formula, symmetry, system, method, result
orthorhombic Ca₂GeO₄, Pnma, at a temperature of 300 K, DFT-r2SCAN, frequency ω at which the normalized cumulative κL reaches 50% 66 1/cm; frequency ω at which the normalized cumulative κL reaches 90% 148 1/cm
rhombohedral FeAlF₆, R-3, at a temperature of 600 K, r2SCAN+U, frequency ω at which the normalized cumulative κL reaches 50% 94 1/cm; frequency ω at which the normalized cumulative κL reaches 90% 313 1/cm
triclinic Sr₆YMn(BO₃)₆, P-1, at a temperature of 300 K, r2SCAN+U, frequency ω at which the normalized cumulative κL reaches 50% 55 1/cm; frequency ω at which the normalized cumulative κL reaches 90% 150 1/cm
tetragonal Cu₂CrS₄, I-42m, at a temperature of 300 K, r2SCAN+rVV10, frequency ω at which the normalized cumulative κL reaches 50% 53 1/cm; frequency ω at which the normalized cumulative κL reaches 90% 138 1/cm
orthorhombic CuTa2O6, Pmmm, at 300 K, DFT-r2SCAN, frequency ω at which the normalized cumulative κL reaches 50% 75 1/cm; frequency ω at which the normalized cumulative κL reaches 90% 135 1/cm
monoclinic ZnWO₄, C2/c, at a temperature of 300 K, r2SCAN+rVV10, frequency ω at which the normalized cumulative κL reaches 50% 54 1/cm; frequency ω at which the normalized cumulative κL reaches 90% 190 1/cm
trigonal HfAl₄C₄, P-3m1, at a temperature of 600 K, DFT-r2SCAN, frequency ω at which the normalized cumulative κL reaches 50% 162 1/cm; frequency ω at which the normalized cumulative κL reaches 90% 413 1/cm
monoclinic FePO₄·H₂O, C2/c, at a temperature of 300 K, r2SCAN+U, frequency ω at which the normalized cumulative κL reaches 50% 78 1/cm; frequency ω at which the normalized cumulative κL reaches 90% 207 1/cm
cubic Ca₁₂Be₁₇O₂₉, F-43m, at a temperature of 300 K, DFT-r2SCAN, frequency ω at which the normalized cumulative κL reaches 50% 77 1/cm; frequency ω at which the normalized cumulative κL reaches 90% 149 1/cm
monoclinic Al(TeO₃)F, P2₁/c, at a temperature of 300 K, DFT-r2SCAN, frequency ω at which the normalized cumulative κL reaches 50% 64 1/cm; frequency ω at which the normalized cumulative κL reaches 90% 224 1/cm
cubic SrCaAuAs, F-43m, at a temperature of 300 K, r2SCAN+rVV10, frequency ω at which the normalized cumulative κL reaches 50% 36 1/cm; frequency ω at which the normalized cumulative κL reaches 90% 154 1/cm
orthorhombic Ca₃CrN₃, Cmcm, at a temperature of 300 K, DFT-r2SCAN, frequency ω at which the normalized cumulative κL reaches 50% 75 1/cm; frequency ω at which the normalized cumulative κL reaches 90% 206 1/cm
BaUO4, Pbcm, at 600 K, DFT-r2SCAN, frequency ω at which the normalized cumulative κL reaches 50% 61 1/cm; frequency ω at which the normalized cumulative κL reaches 90% 491 1/cm
orthorhombic RbDy₂CuSe₄, Cmcm, at a temperature of 300 K, r2SCAN+rVV10, frequency ω at which the normalized cumulative κL reaches 50% 36 1/cm; frequency ω at which the normalized cumulative κL reaches 90% 79 1/cm
orthorhombic CsSmCdSe₃, Cmcm, at a temperature of 300 K, r2SCAN+rVV10, frequency ω at which the normalized cumulative κL reaches 50% 38 1/cm; frequency ω at which the normalized cumulative κL reaches 90% 120 1/cm
BaSrTe2, R-3m, at 600 K, r2SCAN+rVV10, frequency ω at which the normalized cumulative κL reaches 50% 51 1/cm; frequency ω at which the normalized cumulative κL reaches 90% 88 1/cm
cubic CsMn(CN)₃, Fm-3m, at a temperature of 300 K, DFT-r2SCAN, frequency ω at which the normalized cumulative κL reaches 50% 116 1/cm
Zr2NiRuBi2, I-42d, at 300 K, DFT-r2SCAN, frequency ω at which the normalized cumulative κL reaches 50% 56 1/cm; frequency ω at which the normalized cumulative κL reaches 90% 101 1/cm
orthorhombic GaTaO₄, Pna2₁, at a temperature of 600 K, DFT-r2SCAN, frequency ω at which the normalized cumulative κL reaches 50% 62 1/cm; frequency ω at which the normalized cumulative κL reaches 90% 307 1/cm
tetragonal ZnV₂O₄, I4₁/a, at a temperature of 300 K, r2SCAN+U, frequency ω at which the normalized cumulative κL reaches 50% 70 1/cm; frequency ω at which the normalized cumulative κL reaches 90% 200 1/cm
tetragonal In₂WO₆, P4₂/mnm, at a temperature of 600 K, DFT-r2SCAN, frequency ω at which the normalized cumulative κL reaches 50% 65 1/cm; frequency ω at which the normalized cumulative κL reaches 90% 173 1/cm
orthorhombic Bi₂In₃S₇, Cmc2₁, at a temperature of 300 K, r2SCAN+rVV10, frequency ω at which the normalized cumulative κL reaches 50% 27 1/cm; frequency ω at which the normalized cumulative κL reaches 90% 100 1/cm
ZnInON, Pmc21, at 300 K, DFT-r2SCAN, frequency ω at which the normalized cumulative κL reaches 50% 51 1/cm; frequency ω at which the normalized cumulative κL reaches 90% 130 1/cm
rhombohedral Bi₂MgTiO₆, R3, at a temperature of 300 K, DFT-r2SCAN, frequency ω at which the normalized cumulative κL reaches 50% 40 1/cm; frequency ω at which the normalized cumulative κL reaches 90% 191 1/cm